- SrB6C15N3 (P-6): r2SCAN meta-GGA magnetic moment per atom 0.0 Bohr magnetons per atom
- LiGdSe2 (R-3m, No. 166): r2SCAN meta-GGA magnetic moment per atom 0.0 Bohr magnetons per atom
- Ga2CrSbO8 (Cmmm, No. 65): r²SCAN+U magnetic moment per atom 0.0 Bohr magnetons per atom
- CaAg4Ga2 (P42/mnm, No. 136): r2SCAN meta-GGA magnetic moment per atom 0.0 Bohr magnetons per atom
- Rb4SrPu3O12 (Im-3m, No. 229): r2SCAN meta-GGA magnetic moment per atom 0.3 Bohr magnetons per atom
- MgIr2O4 (Fd-3m): r2SCAN meta-GGA magnetic moment per atom 0.0 Bohr magnetons per atom
- Cu2CdVS2Se2 (Fmm2, No. 42): DFT-LDA magnetic moment per atom 0.1 Bohr magnetons per atom
- NdFeSi3 (Fmm2, No. 42): r2SCAN meta-GGA magnetic moment per atom 0.6 Bohr magnetons per atom
- NiUSe3 (Pnma, No. 62): r2SCAN meta-GGA magnetic moment per atom 0.4 Bohr magnetons per atom
- cubic perovskite TlNiF3, +2% equibiaxial strain in (110): HSE06 hybrid DFT magnetic moment per atom 0.0 Bohr magnetons per atom [experiment: unstrained TlNiF3 (6H, P63/mmc): saturation moment per atom 0.084 μB (77 K)]
- HgSbAs (R3m, No. 160): r²SCAN+rVV10 magnetic moment per atom 0.0 Bohr magnetons per atom
- Tl3Mn2CrSe6 (C2/m, No. 12): r2SCAN meta-GGA magnetic moment per atom 0.9 Bohr magnetons per atom
- ScCr2AlO6 (R3, No. 146), +1.6% [0001] uniaxial strain, lateral dimensions fixed: MGGAC magnetic moment per atom 0.6 Bohr magnetons per atom
- YCrB4 (Pbam, No. 55): r2SCAN meta-GGA magnetic moment per atom 0.0 Bohr magnetons per atom
- MnH2Se2 (C2/m, No. 12): r²SCAN+rVV10 magnetic moment per atom 0.6 Bohr magnetons per atom
- CaY2Te4 (Fd-3m, No. 227): r²SCAN+rVV10 magnetic moment per atom 0.0 Bohr magnetons per atom
- MnNiSeS3 (Cm, No. 8): DFT-LDA magnetic moment per atom 0.4 Bohr magnetons per atom
- Sc2MnTeO8 (Cmmm, No. 65), ferromagnetically ordered: TASK magnetic moment per atom 0.2 Bohr magnetons per atom
- Cs2CoSiO4 (Cmc21): r²SCAN+U magnetic moment per atom 0.0 Bohr magnetons per atom
- CuMn(PO4)2 (P1): r²SCAN+U magnetic moment per atom 0.0 Bohr magnetons per atom
- HfTiZn6 (P4/mmm): r2SCAN meta-GGA magnetic moment per atom 0.0 Bohr magnetons per atom
- Ba3Nb2O7(O2) (Cm, No. 8): r2SCAN meta-GGA magnetic moment per atom 0.0 Bohr magnetons per atom
- MnPdTe6 (R-3, No. 148): r²SCAN+rVV10 magnetic moment per atom 0.3 Bohr magnetons per atom
- Ti5Tl (Cmmm, No. 65): r2SCAN meta-GGA magnetic moment per atom 0.0 Bohr magnetons per atom